Computed values

formula & symmetry & functional & result \\
\hline
L10 NiCu & - & PET-OMat-S (machine-learned potential) & unit cell volume 22.37 Å³; number of formula units Z 1 \\
FeMnHfP₂ & F222 & AM05 & cell volume 249.3 Å³; number of atoms in the cell 20 \\
K2SrNb2O7 & I4/mmm & GGA-PBEsol & unit-cell volume 341.8 Å³; number of atoms in the cell 24; volume per atom 14.24 Å³ \\
MoP2O7 & Pa-3 & r2SCAN+U & cell volume V (40 atoms) 568.0 Å³ \\
GaBiCS & R3m & PBE+D3(BJ) & unit-cell volume (hexagonal axes, Z = 3) 265.4 Å³; volume per atom 22.12 Å³ \\
W₃Fe₅ & Im3̄m & GGA-PBE & conventional cell volume 210.0 Å³; number of atoms in the cell 16 \\
δ1-molybdenum mononitride & - & SevenNet-l3i5 (machine-learned potential) & unit-cell volume (2 atoms) 20.58 Å³; volume per atom 10.29 Å³ \\
ZnSnTe₂ & P6̄m2 & DFT-LDA & volume of the unit cell 285.8 Å³; number of atoms in the cell 8 \\